| compound | space group | theory | result |
|---|---|---|---|
| HfZr2AlN4 | I-4m2, tetragonal | DFT (PBEsol) | unit cell volume (16 atoms) 176.8 Å³; volume per atom 11.05 Å³ |
| Cs4Au2SbAs | Amm2 | r2SCAN meta-GGA | unit cell volume (16 atoms) 635.8 Å³; volume per atom 39.74 Å³ |
| Ba2InAl3 | Cm | PET-OMat-S (machine-learned potential) | unit cell volume 348.3 Å³; number of atoms in the cell 12 |
| MoPt2 | I4/mmm, tetragonal | r²SCAN+SOC | unit cell volume (Z = 2) 91.16 Å³ |
| InGa2ScO6 | Cm, monoclinic | SevenNet-0 (machine-learned potential) | unit cell volume (20 atoms) 250.2 Å³; volume per atom 12.51 Å³ |
| Rb6W2MoO12 | Fddd, orthorhombic | r2SCAN meta-GGA | unit cell volume 3679 Å³; number of atoms in the cell 168 |
| NbMoSi | Ima2, orthorhombic | r2SCAN meta-GGA | unit cell volume 184.1 Å³; number of formula units Z 4 |
| SrMo2O7 | Pccm | r2SCAN meta-GGA | unit cell volume 382.2 Å³; number of atoms in the cell 20 |
| Mo2IrCo | P4/mmm, tetragonal | r2SCAN meta-GGA | unit cell volume (4 atoms) 55.30 Å³; volume per atom 13.82 Å³ |
| NaPbSb | P6_3mc, hexagonal | PET-OMAD-S (machine-learned potential) | unit cell volume (Z = 2) 187.7 Å³; volume per atom 31.29 Å³ |
| tetragonal ZrO2 | - | DFT-LDA | unit cell volume 64.61 Å³; number of formula units Z 2 |
| InGaSSe | R3m, rhombohedral | PET-OMat-S+D3(BJ) (machine-learned potential) | unit cell volume (hexagonal axes) 606.0 Å³; number of formula units Z 6 |
| MnAu7In2Sb2 | I4/mmm | r2SCAN meta-GGA | unit cell volume 534.2 Å³; number of formula units Z 2 |
| Sr2Pd | Pnma, orthorhombic | r²SCAN+rVV10 | unit cell volume 384.2 Å³; number of atoms in the cell 12 |
| Ta3Ag | Pm-3n, cubic | HSE12 | unit cell volume (8 atoms) 142.3 Å³ |
| MnRhO2(SeO3) | P2_1/c, monoclinic | HSE06+D3 | unit cell volume (32 atoms) 354.6 Å³; volume per atom 11.08 Å³ |
| MnFeS2 | P-4m2, tetragonal | r²SCAN+rVV10 | unit cell volume 75.92 Å³; number of formula units Z 1 |
| Cu | - | r2SCAN meta-GGA | unit cell volume (4 atoms) 45.60 Å³ |
| ordered Hg0.8Cd0.2Te | P3m1, trigonal | r²SCAN+rVV10 | unit cell volume (20 atoms) 695.2 Å³ |
| TiAl | R-3m | DFT (PBE) | unit cell volume (hexagonal axes) 100.8 Å³; number of atoms in the cell 6 |
| SiB3 | Imma, orthorhombic | HSE06 hybrid DFT | unit cell volume 647.0 Å³; number of atoms in the cell 64 |
| Rh2SnTe | P2_1, monoclinic | r²SCAN+rVV10 | unit cell volume 146.6 Å³; number of formula units Z 2 |
| Ag3SBr | R3, rhombohedral | r2SCAN meta-GGA | unit cell volume (hexagonal axes) 336.0 Å³; number of atoms in the cell 15 |
| GeSi5 | P3m1 | DFT (PBEsol) | unit cell volume (6 atoms) 122.7 Å³ |
| La3Cu3Sb4 | I-43d | r²SCAN+rVV10 | unit cell volume (Z = 4) 952.4 Å³ |
| Mo2Ag3Co3 | Amm2 | EAM (force field) | unit cell volume 239.2 Å³; number of atoms in the cell 16 |
| chalcopyrite ZnSiAs2 | - | SevenNet-l3i5 (machine-learned potential) | unit cell volume (16 atoms) 356.6 Å³; volume per atom 22.29 Å³ |
| NiZnAl4 | P4/mcc | r2SCAN meta-GGA | unit cell volume 176.9 Å³; number of formula units Z 2 |
| ZrI2Cl2 | Cmmm, orthorhombic | DFT (PBE) | unit cell volume (10 atoms) 399.8 Å³ |
| Mg2CdZnS4 | P-4m2 | r²SCAN+D4 | unit cell volume 178.2 Å³; number of formula units Z 1; volume per atom 22.27 Å³ |
| CaCO3 | P2_1, monoclinic | r2SCAN meta-GGA | unit cell volume 116.1 Å³; number of atoms in the cell 10; volume per atom 11.61 Å³ |
| As2Te | P-3m1 | r²SCAN+rVV10 | unit cell volume 244.9 Å³; number of formula units Z 3 |